Calculated properties

With r²SCAN+rVV10 with HSE06 band edges, we obtain for P63/mmc InGaO3(0001) on Pnma Mg2SiO4(100) a valence offset (film less substrate) of -2.23 eV and a conduction offset (film less substrate) of -5.72 eV.

With r²SCAN+rVV10 with HSE06 band edges, we obtain for Pm-3m CsBr(110) on Pm-3m CsAu(110) a valence offset (film less substrate) of -2.43 eV and a conduction offset (film less substrate) of 2.07 eV.

With r²SCAN+rVV10 with HSE06 band edges, we obtain for a film of ferroelectric orthorhombic HfO$_2$(100) on CuBS$_2$(101) a valence offset (film less substrate) of -3.30 eV and a conduction offset (film less substrate) of 0.00186 eV.

With r²SCAN+rVV10, we obtain for a film of CuAlS$_2$(103) on CuBSe$_2$(103) (remark: not checked against measurements) a valence offset (film less substrate) of -0.66 eV and a conduction offset (film less substrate) of -0.07 eV.

With r²SCAN+rVV10 with HSE06 band edges, we obtain for a film of InN(10-10) on trigonal La$_2$O$_3$(01-11), fit 3 a valence offset (film less substrate) of 0.971 eV and a conduction offset (film less substrate) of -3.62 eV.

Calculations on a film of Ga$_2$AsP(100) [zincblende (110)] on AlInP$_2$(100) [zincblende (110)] with HSE06 (remark: not checked against measurements) yield a valence offset (film less substrate) of 0.42 eV and a conduction offset (film less substrate) of 0.00 eV.

With r²SCAN+rVV10 with HSE06 band edges, we obtain for a film of Ba$_2$ZrO$_4$(001) on cubic SrZrO$_3$(100) a valence offset (film less substrate) of -0.0605 eV and a conduction offset (film less substrate) of -0.299 eV.

Calculations on Cs₂PtCl₆ (111)/InN (0001)A with r²SCAN+rVV10 with HSE06 band edges yield a valence offset (film less substrate) of -0.288 eV and a conduction offset (film less substrate) of 2.18 eV.

With r²SCAN+rVV10 with HSE06 band edges, we obtain for a film of Cu$_2$SiSe$_3$(010) on NaO(10-10) a valence offset (film less substrate) of 0.37 eV and a conduction offset (film less substrate) of -2.20 eV.

Calculations on a film of GaSb(100) on SnSe(010) (Cmcm) with r²SCAN+rVV10 with HSE06 band edges yield a valence offset (film less substrate) of 0.62 eV and a conduction offset (film less substrate) of 0.74 eV.

Calculations on a film of CuInSe$_2$(110) on CuGaTe$_2$(110) with r²SCAN+rVV10 with HSE06 band edges yield a valence offset (film less substrate) of -0.42 eV.

With r²SCAN+rVV10 with HSE06 band edges, we obtain for a film of Ar(100) on PbClF(001) a valence offset (film less substrate) of -2.83 eV.

Calculations on a film of ScAuSn(100) on PbS(100) with r²SCAN+rVV10 with HSE06 band edges yield a valence offset (film less substrate) of 0.816 eV and a conduction offset (film less substrate) of 0.528 eV.

With r²SCAN+rVV10 with HSE06 band edges, we obtain for a film of KInTe$_2$(110) on BaSiF$_6$(11-20) a valence offset (film less substrate) of 6.12 eV and a conduction offset (film less substrate) of -2.58 eV.

Calculations on a film of Ag$_3$PO$_4$(100) on AgLaOS(001) with r²SCAN+rVV10 with HSE06 band edges yield a valence offset (film less substrate) of -0.740 eV and a conduction offset (film less substrate) of -1.36 eV.

With r²SCAN+rVV10 with HSE06 band edges, we obtain for P63/mmc InGaO3(0001) on C2/m MgV2O6(10-1) a valence offset (film less substrate) of -0.07 eV and a conduction offset (film less substrate) of -0.76 eV.

With r²SCAN+rVV10 with HSE06 band edges, we obtain for R3m InSe(0001) on Imma MgB7(011), fit 2 a valence offset (film less substrate) of 0.123 eV and a conduction offset (film less substrate) of -0.906 eV.

Calculations on a film of La$_2$O$_2$Te(102) on La$_2$O$_2$Se(01-11) with r²SCAN+rVV10 with HSE06 band edges yield a valence offset (film less substrate) of 1.18 eV and a conduction offset (film less substrate) of 0.53 eV.

With r²SCAN+rVV10 with HSE06 band edges, we obtain for a film of ZnSnP$_2$(100) on BaSnO$_3$(100), fit 2 a valence offset (film less substrate) of 1.91 eV and a conduction offset (film less substrate) of 1.05 eV.

With r²SCAN+rVV10 with HSE06 band edges, we obtain for a film of hexagonal CdS(11-20) on ZnCN$_2$(110) a valence offset (film less substrate) of 0.63 eV and a conduction offset (film less substrate) of -2.09 eV.

Calculations on a film of InGaSb$_2$(100) [zincblende (110)] on ZnGeAs$_2$(110) with r²SCAN+rVV10 with HSE06 band edges yield a valence offset (film less substrate) of 0.16 eV and a conduction offset (film less substrate) of -0.75 eV.

Calculations on a film of BaSnO$_3$(100) on AcOBr(001) with r²SCAN+rVV10 with HSE06 band edges yield a valence offset (film less substrate) of 1.55 eV and a conduction offset (film less substrate) of -1.05 eV.

Calculations on Fm-3m CaO(100) on I4/mmm Ba2PbO4(001) with r²SCAN+rVV10 with HSE06 band edges yield a valence offset (film less substrate) of 0.148 eV and a conduction offset (film less substrate) of 3.05 eV.

With r²SCAN+rVV10 with HSE06 band edges, we obtain for a film of InP(110) on BaWO$_4$(001), fit 2 a valence offset (film less substrate) of 3.20 eV and a conduction offset (film less substrate) of -1.63 eV.

With r²SCAN+rVV10 with HSE06 band edges, we obtain for a film of SrSb$_2$O$_6$(10-12) on Ga$_2$AsP(001) [zincblende (100)] a valence offset (film less substrate) of -3.87 eV and a conduction offset (film less substrate) of -0.78 eV.

Calculations on a film of HfS$_2$(0001) on SnO$_2$(100) with r²SCAN+rVV10 with HSE06 band edges yield a valence offset (film less substrate) of 1.94 eV and a conduction offset (film less substrate) of 0.93 eV.

With r²SCAN+rVV10 with HSE06 band edges, we obtain for a film of Ba$_2$ZrO$_4$(001) on GaAs(110) a valence offset (film less substrate) of -1.92 eV and a conduction offset (film less substrate) of 1.39 eV.

Calculations on a film of GaAs(110) on CaSnF$_6$(01-12) with r²SCAN+rVV10 with HSE06 band edges yield a valence offset (film less substrate) of 6.53 eV and a conduction offset (film less substrate) of -0.131 eV.

Calculations on a film of Cu$_2$CdGeSe$_4$(001) on AlAs(100) with r²SCAN+rVV10 with HSE06 band edges yield a valence offset (film less substrate) of -0.684 eV and a conduction offset (film less substrate) of -1.84 eV.

With r²SCAN+rVV10 with HSE06 band edges, we obtain for a film of cubic GaN(110) on Y$_2$O$_3$(110) a valence offset (film less substrate) of 1.50 eV and a conduction offset (film less substrate) of -1.18 eV.

Calculations on a film of AlAs(110) on AgInS$_2$(110), fit 2 with r²SCAN+rVV10 with dielectric-dependent hybrid r²SCAN band edges (remark: this method missed its lab check) yield a valence offset (film less substrate) of 0.33 eV and a conduction offset (film less substrate) of 0.81 eV.

Calculations on a film of YCuS$_2$(001) on BaMg$_2$As$_2$(0001) with r²SCAN+rVV10 with HSE06 band edges yield a valence offset (film less substrate) of -1.67 eV and a conduction offset (film less substrate) of -0.59 eV.